Computed values

r2SCAN run on copper zinc tin sulfide Cu₂ZnSnS₄ [Pc] finished: crystallographic density Dx = 4.60 g/cm3, energy relative to competing phases = 9 meV atom⁻¹, cohesive energy (E_coh) = 3.61 eV per atom; vs experiment: Cu2ZnSnS4 (kesterite, I-4): density = 4.56 g/cm³
r2SCAN run on LiCu3TiS4 [P-43m] finished: atomic volume = 18.2 Å3/atom
r²SCAN+rVV10 run on LiTeO₂Cl [P2₁/m] finished: formation enthalpy = -1.44 eV per atom
vdW-DF2 run on SiN2 [Pa-3], Pt substituting for Si, 1 in 8 finished: theoretical largest gap near EF = 3.139 eV, theoretical energy gap between occupied and unoccupied states = 3.139 eV